DFT results

ZrIr in Pnma / DFT-PBEsol / unit cell volume (8 atoms) 143.4 Å³ / volume per atom 17.93 Å³
GaAlZn8Ti10 in No. 139 / PET-MAD-S 1.6 (machine-learned potential) / conventional cell volume (40 atoms) 611.2 Å³ / volume per atom 15.28 Å³
InHgTlCl6 in No. 149 / DFT-PBEsol / cell volume (Z = 1) 269.4 Å³
InCs2As in No. 38 / hybrid DFT (HSE06) / cell volume V 357.6 Å³ / number of formula units Z 2 / volume per atom 44.69 Å³